compound & symmetry & method & result \\
\hline
hexagonal AgLa3Se7Sn & #173 & r2SCAN+rVV10 shifted to the HSE06 gap & calculated blueshift of the absorption onset from the bandgap 0.37 eV; direct absorption onset at α = 10 μm⁻¹ 2.80 eV; α at 589 nm (direct transitions only) 0.00 per μm; limiting efficiency of a 0.5-micrometre-thick solar cell based on the direct absorption spectrum 9.7 % \\
double perovskite O6ReSr2Y & - & r2SCAN shifted to the HSE06 gap & calculated blueshift of the absorption onset from the bandgap 0.17 eV; direct absorption onset at α = 10 μm⁻¹ 1.60 eV; α at 589 nm (direct transitions only) 1.5 per μm; limiting efficiency of a 0.5-micrometre-thick solar cell based on the direct absorption spectrum 25.5 % \\
monoclinic Au2HgS2 & #12 & r2SCAN+rVV10 shifted to the HSE06 gap & calculated blueshift of the absorption onset from the bandgap 0.54 eV; direct absorption onset at α = 10 μm⁻¹ 3.17 eV; α at 589 nm (direct transitions only) 0.00 per μm; limiting efficiency of a 0.5-micrometre-thick solar cell based on the direct absorption spectrum 8.4 % \\
trigonal Br6MnPb & #162 & r2SCAN+U+rVV10 shifted to the HSE06 gap & calculated blueshift of the absorption onset from the bandgap 0.08 eV; direct absorption onset at α = 10 μm⁻¹ 1.09 eV; α at 589 nm (direct transitions only) 7.6 per μm; limiting efficiency of a 0.5-micrometre-thick solar cell based on the direct absorption spectrum 25.3 % \\
monoclinic IrLi5O4 & #12 & r2SCAN shifted to the HSE06 gap & calculated blueshift of the absorption onset from the bandgap 0.23 eV; direct absorption onset at α = 10 μm⁻¹ 1.90 eV; α at 589 nm (direct transitions only) 4.8 per μm; limiting efficiency of a 0.5-micrometre-thick solar cell based on the direct absorption spectrum 16.9 % \\
orthorhombic Ba2Cu6O13Sr2Y2 & #42 & r2SCAN shifted to the HSE06 gap & calculated blueshift of the absorption onset from the bandgap 0.17 eV; direct absorption onset at α = 10 μm⁻¹ 2.71 eV; α at 589 nm (direct transitions only) 0.00 per μm; limiting efficiency of a 0.5-micrometre-thick solar cell based on the direct absorption spectrum 15.3 % \\
tetragonal Br4Cl2PdRb2 & #139 & r2SCAN+rVV10 shifted to the HSE06 gap & calculated blueshift of the absorption onset from the bandgap 0.82 eV; direct absorption onset at α = 10 μm⁻¹ 2.37 eV; α at 589 nm (direct transitions only) 3.0 per μm; limiting efficiency of a 0.5-micrometre-thick solar cell based on the direct absorption spectrum 11.5 % \\
FrAg3F6 & P1 & r2SCAN shifted to the HSE06 gap & calculated blueshift of the absorption onset from the bandgap 0.01 eV; direct absorption onset at α = 10 μm⁻¹ 2.40 eV; α at 589 nm (direct transitions only) 0.00 per μm; limiting efficiency of a 0.5-micrometre-thick solar cell based on the direct absorption spectrum 17.6 % \\
K2AgU2Se6 & C2/m & r2SCAN+rVV10 shifted to the HSE06 gap & calculated blueshift of the absorption onset from the bandgap 0.01 eV; direct absorption onset at α = 10 μm⁻¹ 0.76 eV; α at 589 nm (direct transitions only) 7.4 per μm; limiting efficiency of a 0.5-micrometre-thick solar cell based on the direct absorption spectrum 12.3 % \\
monoclinic C5H5N5O5 & #15 & r2SCAN+rVV10 shifted to the HSE06 gap & calculated blueshift of the absorption onset from the bandgap 0.07 eV; α at 589 nm (direct transitions only) 0.00 per μm; limiting efficiency of a 0.5-micrometre-thick solar cell based on the direct absorption spectrum 15.3 % \\
monoclinic Cu2K2S4U & #12 & r2SCAN shifted to the HSE06 gap & calculated blueshift of the absorption onset from the bandgap 0.41 eV; direct absorption onset at α = 10 μm⁻¹ 2.60 eV; α at 589 nm (direct transitions only) 0.00 per μm; limiting efficiency of a 0.5-micrometre-thick solar cell based on the direct absorption spectrum 11.2 % \\
triclinic I4TlV & #2 & r2SCAN+U+rVV10 shifted to the HSE06 gap & calculated blueshift of the absorption onset from the bandgap 0.29 eV; direct absorption onset at α = 10 μm⁻¹ 1.29 eV; α at 589 nm (direct transitions only) 6.9 per μm; limiting efficiency of a 0.5-micrometre-thick solar cell based on the direct absorption spectrum 22.5 % \\